Computed values

Q: What does r2SCAN+U give for CoUO4 (space group Imma)?
A: The ΔEf is -2.56 eV per atom.

Task: estimate the r2SCAN meta-GGA result for Li3PdH7 (space group Cm).
Answer: cell volume per atom 9.6 Å3/atom

Task: estimate the r2SCAN+U result for Na5Fe3O8 (space group P4_32_12).
Answer: ΔEf -1.65 eV per atom

Q: What does r2SCAN meta-GGA give for Mn3ReO6 (space group R3)?
A: The cell volume per atom is 11.0 Å3/atom.

Q: What does DFT-LDA give for an ultrathin sheet of β-GaSe (N = 3 layers)?
A: The cleavage energy is 0.14 J/m2.

Q: What does r2SCAN+rVV10 give for Cs2SnI2Cl2 (space group Fmm2)?
A: The ρ_calc is 4.05 g/cm3 and the cohesive energy per atom is 3.11 eV per atom.

Q: What does rev-vdW-DF2 give for an ultrathin sheet of ordered Sn0.5Ge0.5S0.25Se0.75 (space group Pm) (1 ML)?
A: The calculated direct band gap is 1.032 eV.

Task: estimate the r2SCAN meta-GGA result for Bi2MnTe4 (space group R-3m).
Answer: net magnetization 0.00 μB/atom